Computed values

CrAg3Au12 (P4/mmm) by r2SCAN + SOC => net spin magnetization 0.18 T
BaLa2(Te3O8)(TeO3)2 (C2/c) by r2SCAN => Ba-projected ⟨ωph⟩ 89 cm⁻¹, La-projected ⟨ωph⟩ 131 cm⁻¹, Te-projected ⟨ωph⟩ 180 cm⁻¹, O-projected ⟨ωph⟩ 394 cm⁻¹
Cu5Zn4Te3O18 (#15) by r2SCAN => splitting between the top valence band and the next same-spin band 0.26 eV
Nb6Ru5Cu (#71) by r2SCAN => main component Vzz of the EFG tensor at Cu 1.73 ×10²¹ V/m², ηQ(Cu) 0.14, unsigned quadrupole coupling constant (QCC) of Cu 9.19 MHz, highest NQR transition frequency for Cu 4.61 MHz